First-principles data

DFT-r2SCAN predicts that ReAu5Bi3Sb3As6 (space group P-3, #147) has a unit-cell volume of 832.3 Å³ and a number of atoms in the cell of 36.

rSCAN gives Li2AuI (space group Fm-3m, #225) a cell volume V of 356.0 Å³, a number of atoms in the cell of 16 and a volume per atom of 22.25 Å³.

CHGNet 0.3.0 (machine-learned potential) predicts that nisbite (nickel diantimonide) has a unit cell volume (6 atoms) of 129.8 Å³.

DFT-r2SCAN gives TiNiGe (space group P-62m, #189) a cell volume V of 123.3 Å³, a number of atoms in the cell of 9 and a volume per atom of 13.70 Å³.

DFT-PBEsol gives TiTa2Al2 (space group P4/mbm, #127) a conventional cell volume (10 atoms) of 165.4 Å³.

PET-OMat-S (machine-learned potential) gives KIrSe2 (space group R3m, #160) a unit cell volume (hexagonal axes, Z = 3) of 283.9 Å³ and a volume per atom of 23.66 Å³.

WC gives BSbO4 (space group I-4, #82) a cell volume of 158.8 Å³ and a number of formula units Z of 2.

MACE-MPA-0 (machine-learned potential) gives Ca3As2P (space group P-62m) a unit cell volume of 307.8 Å³ and a number of formula units Z of 2.